Calculated properties

Crystal	Symmetry	Case	Theory	Remark	Result
In6WO12	R-3, #148	+3% biaxial strain in the (0001) plane, other dimensions held	r2SCAN	-	lowest zone-centre optic mode frequency (negative when imaginary) 58.09 cm⁻¹; average electronic part of the relative permittivity 4.974; zero-frequency electronic refractive index (directional average) 2.230; Δn (n_e − n_o) -0.046
Rh0.5Sb1.5Te3	R-3m, #166	substitutionally disordered alloy	r2SCAN+rVV10	-	volume per atom 30 Å^3/atom
SrOs3RhB4	P-1, #2	-	r2SCAN	-	net magnetic moment μ 0.0 Bohr magnetons per atom
ordered AuIn0.5Ga0.5Te2	I222, #23	temperature: 300	r2SCAN+rVV10	-	largest principal value of the r2SCAN BTE lattice thermal conductivity tensor at 300 K 1.51 W/(m·K); κ_L (avg., isotopically pure, 300 K, r2SCAN-BTE) 1.21 W/(m·K); τ_4ph⁻¹/τ_tot⁻¹ for heat-carrying modes (r2SCAN-BTE, T = 300 K) 18.5 %; mean free path above which phonons carry half of the heat at 300 K (Boltzmann transport, r²SCAN) 46.6 nm; a-axis lattice thermal conductivity at 300 K (r2SCAN, phonon BTE) 1.51 W/(m·K); lattice thermal cond. κ_latt ∥ b (T = 300 K, r2SCAN, Boltzmann eq.) 0.60 W/(m·K)
ZrAuAl2	P4/mmm, #123	-	HSE06	-	mean density of states in a window of roughly ±0.2 eV centred on E_F 0.326 states/eV per atom; Fermi velocity averaged over the Fermi surface 7.129 10⁵ m/s; Hill-averaged shear modulus G_H 68.13 GPa; Young's modulus E in the Hill approximation 173.0 GPa; second-order elastic constant C11 203.5 GPa; second-order elastic constant C12 94.45 GPa
C20H36N2O4	P-1	-	r2SCAN+rVV10 shifted to the HSE06 gap	-	photon energy at which the direct absorption coefficient reaches 1 μm⁻¹ 4.79 eV; theoretical energy difference ΔE (absorption onset minus band gap) 0.01 eV; photon energy at which the direct absorption coefficient reaches 10 μm⁻¹ 5.59 eV; direct-transition absorption coefficient α(589 nm) 0.00 per μm; ideal PCE at 0.5 μm absorber thickness (direct transitions only) 0.0 %
amorphous Ge44Si21Te23Se12 (at.%)	-	-	r2SCAN with HSE06's shift	a learned potential made the glass; this method failed a lab check: Tauc gap, between like materials	theoretical Tauc gap 0.677 eV
K4V(CN)6	P21/c, #14	-	r2SCAN	-	volume per atom 19 Å^3/atom